orthorhombic Bi1 Ti6 V1 [Amm2] | r2SCAN | ρλ along the worst axis 59.7 ×10⁻¹⁶ Ω m²